When the (50-1) surface of Li6Nb4Mn5H30 in C2/m is calculated with DFT-r2SCAN, the E$_{surf}$ is 0.61 J m⁻².
We ran PET-OMat-S (machine-learned potential) on AsFe$_{3}$Pt$_{3}$Sb$_{2}$ in P$\bar{6}$ (remark: without LO-TO splitting) and found that its top zone-centre optical mode is 240 1/cm.
When the cesium magnesium silver selenide CsMgAgSe$_{2}$ in Cmme is calculated with DFT-HSE06, the V/N is 31.3 A^3/atom.
When Cu$_{6}$MnO$_{32}$PbW$_{8}$ in C2 is calculated with r²SCAN+U, the modulus of rigidity (G) is 35.8 GPa and the modulus of elasticity is 98.8 GPa.
When Ba$_{5}$HSb$_{3}$ in I4/mcm is calculated with DFT-r2SCAN, the bulk modulus K is 26 GPa.
When intermetallic Mn$_{3}$Rh$_{4}$Sn in I4/mmm is calculated with DFT-r2SCAN, the EFG V$_{zz}$ (Rh) is 0.59 ×10²¹ V/m², the Rh-site field-gradient asymmetry parameter is 0.78, the EFG V$_{zz}$ (Sn) is 1.14 ×10²¹ V/m² and the Sn-site field-gradient asymmetry parameter is 0.00.
We ran DFT-PBEsol on intermetallic Hf$_{4}$CoAg in P4/mmm and found that its V/N is 18.5 A^3/atom.
When intermetallic MnFe$_{3}$Pd$_{3}$Ni in Pmm2 (at 4 GPa) is calculated with DFT-r2SCAN, the electronic density of states near the Fermi level (within about 0.2 eV) is 0.587 states/eV per atom, the spin polarisation of the electronic states near the Fermi level is -54.74 % and the highest spin moment of any atom is 3.857 Bohr magnetons.
When the (11$\bar{2}$0) facet of calcium copper zinc phosphide Ca$_{2}$CuZn$_{2}$P$_{3}$ in P6$_{3}$/mmc (Ca$_{2}$CuZn$_{2}$P$_{3}$ termination above Ca$_{2}$CuZn$_{2}$P$_{3}$) is calculated with DFT-r2SCAN, the calculated E$_{g}$(surface) is 0.43 eV.
We ran DFT-r2SCAN on intermetallic Sm$_{2}$Ni$_{2}$In in Cmmm and found that its single-crystal elastic constant C44 is 40.2 GPa, its single-crystal elastic constant C55 is 43.9 GPa and its single-crystal elastic constant C66 is 52.5 GPa.
When Ca-site Eu in strontium calcium hafnium oxide Sr$_{3}$CaHf$_{4}$O$_{12}$ in Pm is calculated with r²SCAN with HSE06 band edges (remark: Its formation energy is below zero at every Fermi level, so either the crystal takes up this defect in bulk, or a competing phase that would limit it isn't listed), the number of unpaired electrons in the +1 charge state is 6 and the number of unpaired electrons in the 0 charge state is 7.
We ran DFT-r2SCAN on intermetallic Zn$_{3}$Sn in P$\bar{1}$ and found that its ħω_p is 5.32 eV, its root-mean-square Fermi velocity is 9.21 ×10⁵ m/s, its ρ$_{0λ}$ product is 17.4 ×10⁻¹⁶ Ω m², its smallest principal plasma frequency is 3.75 eV, its maximum plasma frequency is 6.52 eV and its ρλ along the most favorable axis is 12.5 ×10⁻¹⁶ Ω m².